Compound, Symmetry, Functional, Result
Pt-Pd compound PtPd₂, Immm, PET-OMat-S (machine-learned potential), unit cell volume (6 atoms) 92.06 Å³
ScYO3, R3c, MACE-MPA-0 (machine-learned potential), unit cell volume (hexagonal axes) 396.2 Å³; number of atoms in the cell 30
rutile titanium dioxide, -, HSE06, volume of the conventional unit cell 61.80 Å³; number of formula units Z 2
Al₅InP₃Sb₃, P3m1, r2SCAN, conventional cell volume (12 atoms) 306.8 Å³
strontium iridium silicide SrIrSi, P4/nmm, r2SCAN, cell volume V 147.8 Å³; number of formula units Z 2; volume per atom 24.63 Å³
Au-Pd compound Au₃Pd, P6₃/mmc, AM05, volume of the unit cell 130.2 Å³; number of atoms in the cell 8
TiHf₄S₄Se₆, P3m1, vdW-DF3-opt1, unit cell volume 339.8 Å³; number of formula units Z 1; volume per atom 22.65 Å³
titanium selenide Ti₃Se₄, C2/m, PET-MAD-S 1.6 (machine-learned potential), unit cell volume 275.8 Å³; number of atoms in the cell 14
NaCuSnTe2, Pnma, r2SCAN, conventional cell volume (20 atoms) 564.4 Å³; volume per atom 28.22 Å³
defect chalcopyrite mercury thiogallate, -, revPBE, cell volume (Z = 2) 344.8 Å³; volume per atom 24.63 Å³
Sc-Ni compound ScNi, Pm3̄m, PBEsol, volume of the unit cell 30.47 Å³; number of formula units Z 1; volume per atom 15.23 Å³
Rb-Ag-Bi compound Rb₂AgBi, Cmcm, PBEsol, cell volume (Z = 4) 612.1 Å³